Computed values

r2SCAN+rVV10 gives C5H7N3OS2 [P-1] an effective hole mass 22° away from the [1−10] direction of 2.3 m0, an effective hole mass 4° away from the [110] direction of 2.9 m0 and an effective mass of holes at 3° to the ab-plane normal of 9.0 m0. r2SCAN meta-GGA gives YMg11Zn [C2/m] an imaginary part of the interband dielectric function at 0.5 eV of 108, an imaginary part of the interband dielectric function at 0.75 eV of 72, an imaginary part of the interband dielectric function at 1 eV of 59, an imaginary part of the interband dielectric function at 1.25 eV of 52, an imaginary part of the interband dielectric function at 1.5 eV of 40 and an imaginary part of the interband dielectric function at 2 eV of 22. r2SCAN meta-GGA predicts that AgIn4Ni7 [Imm2] (pressure: 10 GPa) has a lattice parameter a of 4.253 Å, a b of 10.33 Å, a c-axis lattice parameter of 7.380 Å, a density of 10.02 g/cm^3, an average nearest-neighbour interatomic distance of 2.466 Å and a d_min(Ni–first shell) of 2.370 Å. HSE06 hybrid DFT gives substitutional C on the O site in glassy aluminum-silicon-oxygen (25 at.% Al, 12.5 at.% Si and 62.5 at.% O) (mean value for the sites sampled) (remark: this method missed its lab check; a learned potential made the glass; HSE06 spreads holes too much in silica; often inside a band) a vertical CTL (+1 → +2) vs. VBM of -0.19 eV and an Ec − E_vert(+1→+2) of 5.92 eV. r2SCAN+rVV10 and r2SCAN predicts that BaP2Si [I-42d] has a maximum TSM electromechanical coupling k² of 3.8 %, a maximum effective transverse piezoelectric stress constant of a clamped thin film of 0.71 C m⁻² and a highest figure of merit for piezoelectric energy harvesting of 3.9 GPa. r2SCAN meta-GGA predicts that AuAlSn [P4/nmm] has an atomic volume of 20.1 Å³ per atom. mTASK gives CoFe2Ni2Pt [P4mm] (-2.4% equibiaxial strain in (110)) a theoretical electronic band gap of 0.00 eV. r2SCAN meta-GGA predicts that BaNaNbO6Ti [F-43m] has a per-atom electron population of the occupied O(2p) states of 5.0 and an oxygen 2p band centre (filled states only, valence band top at zero) of -2.22 eV.